- CsCo$_{2}$Se$_{2}$ [I4/mmm]: LDA (remark: other calculations of this phase find no net moment) total magnetic moment 1.42 μB/formula unit
- TlFeO3 [Pnma]: r²SCAN+U total magnetic moment 0.00 μB/formula unit
- TaFeP [Pnma]: PBEsol total magnetic moment 0.00 μB/formula unit
- Ti$_{4}$Ta$_{3}$N$_{8}$ [P-1]: r2SCAN total magnetic moment 0.00 μB/formula unit
- Cs$_{3}$RbCd$_{2}$O$_{4}$ [P2$_{1}$]: r2SCAN total magnetic moment 0.00 μB/formula unit
- ScTiOsO$_{6}$ [P321]: r²SCAN+U total magnetic moment 0.00 μB/formula unit
- PdSi$_{29}$N$_{40}$ [P1]: r2SCAN (remark: the magnetic order is undecided) total magnetic moment 2.00 μB/formula unit
- MgV$_{2}$(PO$_{4}$)$_{2}$ [C2/c]: r²SCAN+U total magnetic moment 0.00 μB/formula unit
- Gd$_{2}$MgSiO$_{6}$ [P2$_{1}$/c]: r2SCAN total magnetic moment 0.00 μB/formula unit
- IrCrO$_{4}$ [Cmmm]: PBE (remark: not the ground state) total magnetic moment 0.00 μB/formula unit
- Ti$_{2}$SiN$_{4}$ [Pmma]: r²SCAN+rVV10 total magnetic moment 0.00 μB/formula unit
- potassium thioantimonate [I-43m]: r²SCAN+rVV10 total magnetic moment 0.00 μB/formula unit
- Er$_{3}$Rh$_{5}$Zn$_{2}$ [R-3m]: r2SCAN (remark: 4f moments left out) total magnetic moment 0.00 μB/formula unit
- NiSc$_{2}$O$_{5}$ [C2/c]: r²SCAN+U total magnetic moment 0.00 μB/formula unit
- Ti$_{7}$B$_{10}$N$_{2}$ [R-3m]: PBE total magnetic moment 0.00 μB/formula unit
- TlCuTiS$_{3}$ [P2$_{1}$/m]: r²SCAN+rVV10 total magnetic moment 0.00 μB/formula unit
- PrZn$_{8}$Ti$_{7}$F$_{48}$ [R-3]: r2SCAN (remark: 4f moments left out; the magnetic order is undecided) total magnetic moment 1.00 μB/formula unit
- TaNb2Re3 [Cmmm]: r2SCAN total magnetic moment 0.00 μB/formula unit
- Ba2NbRuO6 [Fm-3m]: PBEsol total magnetic moment 1.00 μB/formula unit
- Mn2CuAuIn8 [P422]: MS2 (remark: not the ground state) total magnetic moment 7.36 μB/formula unit
- Ca$_{2}$Gd$_{2}$O$_{5}$ [Cmcm]: r2SCAN total magnetic moment 0.00 μB/formula unit
- Rb2Cr6O13 [C2/m]: r2SCAN (remark: another spin order may be lower) total magnetic moment 11.99 μB/formula unit
- Eu$_{2}$Zn$_{3}$Ge [Pmc2$_{1}$]: PBE+U (remark: another spin order may be lower) total magnetic moment 14.35 μB/formula unit
- Mn3FeB2C2 [Pm]: HSE06 (remark: another spin order may be lower) total magnetic moment 13.11 μB/formula unit